At the DFT (r2SCAN) level, a (101)-oriented surface of Nb₅MoSn₂ (P-4m2) (terminated by 2 Sn, with NbMo beneath) shows a work function of 4.55 eV.
According to optB88-vdW, an atomically thin sheet of MnAlTe₄ (P2/m) (2 layers) has a work function of 5.23 eV.
According to DFT (r2SCAN), a (110)-oriented surface of Sr₃Tl₅ (Cmcm) (Tl-terminated, with Sr beneath) has a work function of 3.05 eV.
At the DFT-PBEsol level, the (110) surface of AuSnBi (F-43m) (7.2 Å film) (remark: doubtful: the k-mesh, or the interpolation on it, may be too coarse) shows a work function of 4.24 eV.
At the r2SCAN+SOC level, the (001) surface of Ta (Im-3m) (4.9 Å film) shows a work function of 3.73 eV. Experimentally, it has a work function of 4.15 eV (single crystal, (001) face).
According to DFT (r2SCAN), a (100)-oriented surface of Heusler Co₂MnSb (Fm-3m) (terminated by 2 Co, with MnSb beneath) has a work function of 4.15 eV.
According to r2SCAN+SOC, a (001)-oriented surface of YSc₂Te₄ (C2/m) (6.4 Å film) has a work function of 4.90 eV.
According to DFT (r2SCAN), a (101)-oriented surface of MnCo₄Ge₆ (I-42m) (terminated by a half-occupied layer of Ge, with Ge and Co beneath) has a work function of 4.62 eV.
At the DFT (r2SCAN) level, a (111)-oriented surface of BaOs₂Si₂ (Pnma) shows a work function of 3.33 eV.
According to DFT (r2SCAN), a (110)-oriented surface of GaSi₆₄ (P-43m) (terminated by a half-occupied layer of Si, with GaSi₁₆ beneath) has a work function of 4.97 eV.
According to DFT (r2SCAN), the (011) surface of Gd2Ni2Al (Immm) has a work function of 2.79 eV.
According to DFT (r2SCAN), a (312)-oriented surface of Ti₆IrGa (Pm-3) has a work function of 3.62 eV.
According to DFT (r2SCAN), a (311)-oriented surface of Th₅Rh₂ (C2/c) has a work function of 3.31 eV.
At the DFT (r2SCAN) level, a (11-20)-oriented surface of CuSi₆₄ (R-3m) (terminated by 16 Si, with 16 Si and 16 Si beneath) shows a work function of 4.94 eV.
At the DFT (r2SCAN) level, a (100)-oriented surface of Y₂NiRu (P4/mmm) (terminated by a half-occupied layer of Y, with NiRu beneath) shows a work function of 2.44 eV.
At the DFT (r2SCAN) level, a (010)-oriented surface of HoCoAl₂ (Cmcm) (no spin) shows a work function of 2.76 eV.
At the DFT (r2SCAN) level, the (10-11) surface of ErOs2 (P63/mmc) (ending in half a plane of Os over ErOs) shows a work function of 3.39 eV.
According to DFT (r2SCAN), the (2-1-12) surface of β-Nb2C (P-31m) has a work function of 2.98 eV.
At the DFT (r2SCAN) level, a (0001)-oriented surface of Ti₄Au₂SiC₂ (P6₃/mmc) shows a work function of 3.78 eV.
According to WC, the (001) surface of RhNi4Cu4 (I4/mmm) (5.3 Å film) has a work function of 4.77 eV.
According to DFT (r2SCAN), a (100)-oriented surface of Mg₂LaPd₂ (I4/mmm) (8.2 Å film) has a work function of 3.52 eV.
At the r2SCAN+rVV10 level, the (0001) surface of Bi3In3S8 (R-3m) (ending in half a plane of In over In and 4 S) shows a work function of 4.85 eV.
At the DFT-PBEsol level, a (130)-oriented surface of VCr₂C₂ (Cmcm) (no spin) shows a work function of 4.54 eV.
According to DFT (r2SCAN), the (101) surface of MnAu2 (I4/mmm) (ending in Mn over Au) has a work function of 3.64 eV.
According to PBEsol+SOC, a (100) film of Ir4Al (about 9 Å thick ({310} on the underlying cubic axes)) has a work function of 4.95 eV.
At the DFT (LDA) level, a (0001)-oriented surface of Sc₄Pd₂Al (R-3m) (7.3 Å film) shows a work function of 2.87 eV.
According to r2SCAN+rVV10, a (100)-oriented surface of LaAuBi₂ (P4/nmm) (LaAuBi₂-terminated, with LaAuBi₂ beneath) has a work function of 3.68 eV.
At the DFT (r2SCAN) level, a (001)-oriented surface of AgAs₂ (P2₁/c) (11.5 Å film) (remark: doubtful) shows a work function of 5.10 eV.
At the r2SCAN+rVV10 level, a (101)-oriented surface of Cu₂InGaTe₄ (I-42m) (In-terminated, with Te beneath) shows a work function of 4.81 eV.
According to DFT (r2SCAN), a (111)-oriented surface of L12 PaIr₃ has a work function of 4.35 eV.
According to optB86b-vdW, a (110)-oriented surface of WPt₄ (I4/m) (13.2 Å film) has a work function of 5.26 eV.
According to DFT (r2SCAN), a (010)-oriented surface of Mn₅As₄ (Cmc2₁) has a work function of 4.23 eV.